First-principles data

Cs2GeCl5I in I4mm, +1.5% biaxial strain in the (110) plane / DFT-PBEsol / minimum optical phonon frequency ω<sub>min</sub> at the Γ point (imaginary modes negative) 28.79 cm^-1
ZnO (zinc oxide) in P6<sub>3</sub>mc, -0.5% isotropic strain within the (11-20) plane / Tersoff (force field) / minimum optical phonon frequency ω<sub>min</sub> at the Γ point (imaginary modes negative) 37.81 cm^-1
Cs<sub>2</sub>PbCl<sub>2</sub>At<sub>2</sub> in I4/mmm, at 3 GPa / DFT-PBEsol / minimum optical phonon frequency ω<sub>min</sub> at the Γ point (imaginary modes negative) 21.54 cm^-1 / average ε<sub>∞</sub> 4.752 / zero-frequency electronic refractive index (directional average) 2.180
Ba<sub>5</sub>In in P4/mmm, -2.4% isotropic strain within the (100) plane / DFT-HSE06 / minimum optical phonon frequency ω<sub>min</sub> at the Γ point (imaginary modes negative) 22.02 cm^-1
In<sub>7</sub>PAs<sub>4</sub>Sb<sub>2</sub> in R3m / PET-MAD-S 1.6 (machine-learned potential) / minimum optical phonon frequency ω<sub>min</sub> at the Γ point (imaginary modes negative) 22.72 cm^-1 / Tr(κ<sub>L</sub>)/3 at 300 K 9.667 W/m-K / phonon thermal conductivity perpendicular to the c-axis at 300 K 10.18 W/m-K / c-axis phonon thermal conductivity κ<sub>ph</sub> at T = 300 K 8.633 W/m-K / mean κ<sub>lat</sub> of the monoisotopic crystal at T = 300 K 9.691 W/m-K
Mg<sub>2</sub>Ru<sub>3</sub>In in Cmmm / DFT-PBEsol / minimum optical phonon frequency ω<sub>min</sub> at the Γ point (imaginary modes negative) -104.7 cm^-1
Pt8NiPd in P4/m / DFT-PBEsol / minimum optical phonon frequency ω<sub>min</sub> at the Γ point (imaginary modes negative) 86.12 cm^-1
Hg<sub>3</sub>ZnSTe<sub>3</sub> in R3m, biaxially strained by +2.4% in the (11-20) plane, cell otherwise fixed / DFT-PBEsol / minimum optical phonon frequency ω<sub>min</sub> at the Γ point (imaginary modes negative) 16.60 cm^-1
InGaS2Se in Cmc21, -0.75% uniaxial strain along [010] / SevenNet-0+D3(BJ) (machine-learned potential) / minimum optical phonon frequency ω<sub>min</sub> at the Γ point (imaginary modes negative) 29.11 cm^-1
InSiTe<sub>3</sub> in P-31m / r2SCAN+rVV10 / minimum optical phonon frequency ω<sub>min</sub> at the Γ point (imaginary modes negative) 37.74 cm^-1
NbWSi2C4 in P3m1 / MACE-MPA-0 (machine-learned potential) / minimum optical phonon frequency ω<sub>min</sub> at the Γ point (imaginary modes negative) -36.93 cm^-1
V<sub>3</sub>Mo<sub>5</sub> in P4/mmm, at 8 GPa / PET-OMat-S (machine-learned potential) / minimum optical phonon frequency ω<sub>min</sub> at the Γ point (imaginary modes negative) 69.16 cm^-1
InGa2AlAs4 in Pmm2 / SOGGA / minimum optical phonon frequency ω<sub>min</sub> at the Γ point (imaginary modes negative) 48.96 cm^-1
MoRh<sub>2</sub> in Cmcm / DFT-HSE06 / minimum optical phonon frequency ω<sub>min</sub> at the Γ point (imaginary modes negative) 116.7 cm^-1
PdRuF<sub>6</sub> in R-3, +1% isotropic strain within the (0001) plane / SevenNet-0 (machine-learned potential) / minimum optical phonon frequency ω<sub>min</sub> at the Γ point (imaginary modes negative) 107.1 cm^-1
NiPSe in P3m1, on the lattice of NiPTe / rVV10 / minimum optical phonon frequency ω<sub>min</sub> at the Γ point (imaginary modes negative) 120.8 cm^-1
CsLiH<sub>4</sub>N<sub>2</sub> in Pm / DFT-r2SCAN / minimum optical phonon frequency ω<sub>min</sub> at the Γ point (imaginary modes negative) -487.3 cm^-1 / average ε<sub>∞</sub> 2.652 / zero-frequency electronic refractive index (directional average) 1.628
wurtzite indium antimonide in P6<sub>3</sub>mc, shear strain of +1.8% between the [1-100] and [0001] directions / PET-OMat-S (machine-learned potential) / minimum optical phonon frequency ω<sub>min</sub> at the Γ point (imaginary modes negative) 29.30 cm^-1
PbWO<sub>3</sub> in Pm-3m / HSE12 / minimum optical phonon frequency ω<sub>min</sub> at the Γ point (imaginary modes negative) 50.79 cm^-1
YPt<sub>2</sub>Al in R-3m / PET-MAD-S 1.6 (machine-learned potential) / minimum optical phonon frequency ω<sub>min</sub> at the Γ point (imaginary modes negative) 117.4 cm^-1
In2Ga2P3As in P-4m2 / DFT-PBEsol / minimum optical phonon frequency ω<sub>min</sub> at the Γ point (imaginary modes negative) 47.58 cm^-1
SiTe<sub>2</sub> (silicon ditelluride) in Ibam / vdW-DF3-opt1 / minimum optical phonon frequency ω<sub>min</sub> at the Γ point (imaginary modes negative) 48.26 cm^-1
Ga5PAs4 in Imm2 / PET-MAD-S 1.6 (machine-learned potential) / minimum optical phonon frequency ω<sub>min</sub> at the Γ point (imaginary modes negative) 65.87 cm^-1 / Tr(κ<sub>L</sub>)/3 at 300 K 27.55 W/m-K / mean κ<sub>lat</sub> of the monoisotopic crystal at T = 300 K 28.04 W/m-K; vs measured: GaP0.2As0.8 (alloy, F-43m): thermal conductivity 0.2 W/(cm K) (polycrystal, 273 K, Te-, Se- or Si-doped, n = 2-4e18 cm-3)
MgTa<sub>2</sub>Zr in P4mm / PET-MAD-S 1.6 (machine-learned potential) / minimum optical phonon frequency ω<sub>min</sub> at the Γ point (imaginary modes negative) 72.40 cm^-1
InAlS<sub>3</sub> in Cmc2<sub>1</sub> / HSE06+D3(BJ) / minimum optical phonon frequency ω<sub>min</sub> at the Γ point (imaginary modes negative) 47.44 cm^-1
CoNi<sub>5</sub> in P-62m / SevenNet-0 (machine-learned potential) / minimum optical phonon frequency ω<sub>min</sub> at the Γ point (imaginary modes negative) 139.2 cm^-1
tetragonal scheelite bismuth vanadate, biaxially strained by +2% in the (001) plane, cell otherwise fixed / DFT-PBEsol / minimum optical phonon frequency ω<sub>min</sub> at the Γ point (imaginary modes negative) 32.57 cm^-1 / average ε<sub>∞</sub> 7.083 / zero-frequency electronic refractive index (directional average) 2.661 / n<sub>e</sub> − n<sub>o</sub> -0.205; vs measured: unstrained BiVO4 (phase not stated): refractive index 2.45 (at 670 nm, mean index)
ordered Rb<sub>0.8</sub>Li<sub>0.2</sub>I in R-3m / DFT-PBEsol / minimum optical phonon frequency ω<sub>min</sub> at the Γ point (imaginary modes negative) -53.60 cm^-1 / average ε<sub>∞</sub> 3.093 / zero-frequency electronic refractive index (directional average) 1.759 / n<sub>e</sub> − n<sub>o</sub> 0.003
Cs<sub>2</sub>RbGaF<sub>6</sub> in R-3 / SevenNet-0 (machine-learned potential) / minimum optical phonon frequency ω<sub>min</sub> at the Γ point (imaginary modes negative) 21.64 cm^-1
CaYSeS in R3m, shear strain of +1.2% between the [0001] and [1-100] directions / DFT-r2SCAN / minimum optical phonon frequency ω<sub>min</sub> at the Γ point (imaginary modes negative) 152.2 cm^-1
ScPt<sub>2</sub>Zn in I4/mmm / DFT-HSE06 / minimum optical phonon frequency ω<sub>min</sub> at the Γ point (imaginary modes negative) 100.8 cm^-1
Ti<sub>2</sub>Fe<sub>3</sub>P<sub>2</sub> in R3m / DFT-PBEsol / minimum optical phonon frequency ω<sub>min</sub> at the Γ point (imaginary modes negative) 190.9 cm^-1